compound	symmetry	method	remark	result
In4NSb3	Amm2, No. 38	PET-MAD-S 1.6 (machine-learned potential)	-	volume of the conventional unit cell (Z = 2) 466.9 Å³
SnMn2F6	P-31m	DFT-PBEsol	-	volume of the conventional unit cell 133.6 Å³; number of formula units Z 1; volume per atom 14.84 Å³
CsHgO	I4/mmm, No. 139	r2SCAN+rVV10	-	volume of the conventional unit cell (Z = 4) 367.4 Å³
Mg2STe	P3m1	DFT-PBEsol	-	volume of the conventional unit cell 220.2 Å³; number of atoms in the cell 8; volume per atom 27.53 Å³
LiLuF4	I41/a, No. 88	r2SCAN, at 300 K with vibrations	-	volume of the conventional unit cell (24 atoms) 279.4 Å³
ordered Ba0.5Ca0.5ZrO3	Amm2, No. 38	WC	-	volume of the conventional unit cell (20 atoms) 287.3 Å³; volume per atom 14.36 Å³
In4Al2NSb5	Pm, No. 6	DFT-r2SCAN	-	volume of the conventional unit cell (12 atoms) 351.6 Å³
TiWCo5Pt	Pmm2, No. 25	mBEEF	-	volume of the conventional unit cell (8 atoms) 92.97 Å³; volume per atom 11.62 Å³
Al3B2N3As2	R3m	DFT-PBEsol	-	volume of the conventional unit cell (hexagonal axes) 367.8 Å³; number of atoms in the cell 30
CuAl4InO8	R3m	HSEsol	-	volume of the conventional unit cell (hexagonal axes, 42 atoms) 409.9 Å³
CsK3Cl4	R-3m, No. 166	SevenNet-l3i5+D3(BJ) (machine-learned potential)	-	volume of the conventional unit cell (hexagonal axes) 798.8 Å³; number of formula units Z 3
K3ZrSeBrF4	I4mm, No. 107	DFT-r2SCAN	-	volume of the conventional unit cell 495.6 Å³; number of atoms in the cell 20
TlAuTe2	P4/mbm	r2SCAN+rVV10	-	volume of the conventional unit cell 252.3 Å³; number of atoms in the cell 8
La2AlWN5	P42/mbc	DFT-r2SCAN	-	volume of the conventional unit cell (72 atoms) 958.3 Å³
RhAgF6	R-3, No. 148	WC	-	volume of the conventional unit cell (hexagonal axes) 326.5 Å³; number of formula units Z 3
SrZn2O3	Cmmm	DFT-HSE06	-	volume of the conventional unit cell (12 atoms) 168.5 Å³
RhPt5Ag4	P4/mmm, No. 123	DFT-r2SCAN	-	volume of the conventional unit cell (Z = 1) 158.4 Å³
K2LiAg3V2O8	P-4, No. 81	DFT-r2SCAN	doubtful: it relaxed to a cell whose proportions differ from the given one's by over 8%	volume of the conventional unit cell (16 atoms) 233.9 Å³; volume per atom 14.62 Å³
Au2AsPO8	P-4, No. 81	DFT-r2SCAN	-	volume of the conventional unit cell (12 atoms) 156.8 Å³; volume per atom 13.07 Å³
CaPb2O5	P-1	DFT-PBEsol	-	volume of the conventional unit cell 236.0 Å³; number of formula units Z 2; volume per atom 14.75 Å³
TaCr8	I4/mmm, No. 139	DFT-PBEsol	-	volume of the conventional unit cell 214.2 Å³; number of formula units Z 2; volume per atom 11.90 Å³
MgThN2	P3m1, No. 156	r2SCAN+rVV10	-	volume of the conventional unit cell 64.56 Å³; number of atoms in the cell 4; volume per atom 16.14 Å³
ScAgC	P21/m, No. 11	DFT-r2SCAN	-	volume of the conventional unit cell (78 atoms) 1140 Å³
Ag3Y6Al2In	Immm, No. 71	DFT-HSE06	-	volume of the conventional unit cell 593.3 Å³; number of formula units Z 2
La2RuAl	Cm	DFT-r2SCAN	-	volume of the conventional unit cell 236.6 Å³; number of formula units Z 2; volume per atom 29.57 Å³
wurtzite AlAs	P63mc	DFT (LDA)	-	volume of the conventional unit cell (Z = 2) 89.49 Å³
Pb3V4O13	P3, No. 143	DFT-r2SCAN	-	volume of the conventional unit cell 319.6 Å³; number of atoms in the cell 20; volume per atom 15.98 Å³
YCoSi2	Immm, No. 71	DFT-r2SCAN	-	volume of the conventional unit cell 514.2 Å³; number of atoms in the cell 32
V4SnN2O	P-6m2, No. 187	PET-OMat-S (machine-learned potential)	-	volume of the conventional unit cell (Z = 1) 93.63 Å³; volume per atom 11.70 Å³
Fe2Co5Ni3	P3m1, No. 156	DFT-r2SCAN	-	volume of the conventional unit cell (10 atoms) 108.8 Å³
WNi6Sn	P4/mmm, No. 123	DFT-HSE06	-	volume of the conventional unit cell (Z = 1) 96.63 Å³
cubic perovskite CsMgCl3	-	PET-OMAD-S (machine-learned potential)	-	volume of the conventional unit cell 127.0 Å³; number of atoms in the cell 5